Simulation summary

r2SCAN+rVV10 and r2SCAN predicts that monoclinic ErP2Se6Tl (space group P21) has an elastic stiffness C11 of 63.6 GPa, an elastic stiffness C12 of 21.3 GPa, an elastic stiffness C13 of 18.9 GPa, an elastic stiffness C22 of 51.0 GPa, an elastic stiffness C23 of 22.6 GPa and an elastic stiffness C33 of 36.9 GPa.
r2SCAN+rVV10 gives C11H8CdClN3S (space group P-1) an elastic stiffness C45 of 3.9 GPa, an elastic stiffness C46 of 0.5 GPa and an elastic stiffness C56 of -0.2 GPa.
r2SCAN gives Sr2CuRh3O8 (space group Cm) an elastic stiffness C46 of -6.2 GPa.
r2SCAN predicts that stannite CFTS has an elastic stiffness C11 of 101 GPa, an elastic stiffness C12 of 69.7 GPa, an elastic stiffness C13 of 62.4 GPa, an elastic stiffness C33 of 97.7 GPa, an elastic stiffness C44 of 39.8 GPa and an elastic stiffness C66 of 46.8 GPa.
r2SCAN gives BaCaSi (space group Pnma) an elastic stiffness C11 of 60.3 GPa, an elastic stiffness C12 of 15.8 GPa, an elastic stiffness C13 of 23.7 GPa, an elastic stiffness C22 of 62.9 GPa, an elastic stiffness C23 of 24.9 GPa and an elastic stiffness C33 of 47.7 GPa.
r2SCAN predicts that trigonal AlPSi (space group P3m1) has an elastic stiffness C11 of 174 GPa, an elastic stiffness C12 of 53.1 GPa, an elastic stiffness C13 of 43.2 GPa, an elastic stiffness C33 of 189 GPa, an elastic stiffness C44 of 48.9 GPa and an elastic stiffness C14 of -13.8 GPa.
r2SCAN predicts that Ag5Zn2Ga2 (space group P-1) has an elastic stiffness C24 of 5.7 GPa, an elastic stiffness C25 of 3.9 GPa, an elastic stiffness C26 of -8.4 GPa, an elastic stiffness C34 of 2.8 GPa, an elastic stiffness C35 of 3.1 GPa and an elastic stiffness C36 of -6.2 GPa.
r2SCAN+rVV10 predicts that CrVS4 (space group P-6m2) has an elastic stiffness C11 of 170 GPa, an elastic stiffness C12 of 41.5 GPa, an elastic stiffness C13 of 9.0 GPa, an elastic stiffness C33 of 44.6 GPa and an elastic stiffness C44 of 11.1 GPa.
r2SCAN predicts that Ag5Rh2F12 (space group C2/m) has an elastic stiffness C46 of 4.8 GPa.
r2SCAN gives tetragonal CaIn5Mg4 (space group P4/mmm) (remark: elastically unstable) an elastic stiffness C11 of 43.2 GPa, an elastic stiffness C12 of 47.7 GPa, an elastic stiffness C13 of 34.2 GPa, an elastic stiffness C33 of 74.3 GPa, an elastic stiffness C44 of 21.7 GPa and an elastic stiffness C66 of 21.3 GPa.
r2SCAN predicts that tetragonal I3NaO8 (space group P-4) has an elastic stiffness C16 of -0.8 GPa.
r2SCAN gives triclinic Cl6Gd3N (space group P-1) an elastic stiffness C45 of 2.1 GPa, an elastic stiffness C46 of -1.0 GPa and an elastic stiffness C56 of 2.3 GPa.